DFT results

Calculations on BeZnS2 in Pmn21 with GGA-PBEsol yield a Debye temperature derived from elastic moduli of 478.1 K.